Computed values

MACE-MPA-0 (machine-learned potential) run on Li4CdP2 [R-3m] finished: volume of the conventional unit cell (hexagonal axes, 21 atoms) = 403.1 Å³, volume per atom = 19.20 Å³